Calculated properties

Calculations on the (010) surface of AgNi2GaF8 (Cmmm) (10.1 Å film) with DFT (PBEsol) yield a surface electron affinity of 5.86 eV. With GAM, we obtain for a SnSi₄C₂Ge₃(100) slab (Imm2) (3.5 Å thick) a surface electron affinity of 3.80 eV. With DFT (PBEsol), we obtain for a sheet of HBiSe2O6 (remark: doubtful) an electron affinity of 2.42 eV. With HSE06 hybrid DFT, we obtain for the (11-20) face of GdScO₃ (gadolinium scandium oxide) (P6₃/mmc) (terminated by GdScO₃ over GdScO₃, from the bulk band edges) a surface electron affinity of 1.00 eV. Calculations on a CsAuClF₂(100) slab (C2/m) (9.4 Å thick) with r2SCAN meta-GGA yield a surface electron affinity of 4.79 eV. Calculations on a Cu₂Ga₂Te₃Se(11-1) slab (C2) (terminated by GaTe over CuTe, from the bulk band edges) with r²SCAN+rVV10 yield a surface electron affinity of 4.18 eV. Calculations on the (010) surface of Al2BAs3 (Imm2) (11.4 Å film) with LAK yield a surface electron affinity of 3.88 eV. With r2SCAN meta-GGA, we obtain for the (110) surface of GdMoO4Cl (C2/m) (ending in Cl over O, from the bulk band edges) a surface electron affinity of 5.52 eV. Calculations on the (100) face of GeSb₂Te₄ (GST-124) (Pbam) (terminated by Sb over Te and Te, from the bulk band edges) with r²SCAN+rVV10 yield a surface electron affinity of 4.24 eV. Calculations on the (130) surface of BaGa2O4 (Cmc21) (ending in O (out of GaO) over Ga (out of GaO) and Ba, from the bulk band edges) with HSE06 hybrid DFT yield a surface electron affinity of 2.09 eV. With r2SCAN meta-GGA, we obtain for a BaZn₂F₆(10-11) slab (P-31m) (terminated by F over F and Zn, from the bulk band edges) a surface electron affinity of 2.53 eV. With vdW-DF2, we obtain for an Ag₂PdSnF₈(110) slab (P-1) (3.7 Å thick) a surface electron affinity of 5.77 eV.